compound	space group	method	result
RhBi	Pnma, no. 62	r2SCAN	resistivity–mean free path product along the worst axis 25.0 ×10⁻¹⁶ Ω m²
Rh2Ge3	C2/m	r2SCAN	resistivity–mean free path product along the worst axis 31.0 ×10⁻¹⁶ Ω m²
Ti6As2O	C2/m, no. 12	r2SCAN	resistivity–mean free path product along the worst axis 32.4 ×10⁻¹⁶ Ω m²
Ba2SrZn2Ga2	R-3m, no. 166	r2SCAN+rVV10	resistivity–mean free path product along the worst axis 46.4 ×10⁻¹⁶ Ω m²; current spin polarization 44 %
YbRhIn4	Pmma, no. 51	r2SCAN	resistivity–mean free path product along the worst axis 29.0 ×10⁻¹⁶ Ω m²
ScPdPtCu	I-4m2, no. 119	r2SCAN	resistivity–mean free path product along the worst axis 17.9 ×10⁻¹⁶ Ω m²
AgTa4Se6S2	C2/m, no. 12	r2SCAN+rVV10	resistivity–mean free path product along the worst axis 411 ×10⁻¹⁶ Ω m²
Sc5CoPt4	P4/mmm, no. 123	r2SCAN	resistivity–mean free path product along the worst axis 46.4 ×10⁻¹⁶ Ω m²
PrIrIn5	P4/mmm, no. 123	r2SCAN	resistivity–mean free path product along the worst axis 26.0 ×10⁻¹⁶ Ω m²
Zr2Cu2Si3	Cmcm, no. 63	r2SCAN	resistivity–mean free path product along the worst axis 41.0 ×10⁻¹⁶ Ω m²
Hf5Sn2C3	R-3m, no. 166	r2SCAN	resistivity–mean free path product along the worst axis 35.8 ×10⁻¹⁶ Ω m²
Sr3Rh3Sn	Cmcm, no. 63	r2SCAN	resistivity–mean free path product along the worst axis 53.0 ×10⁻¹⁶ Ω m²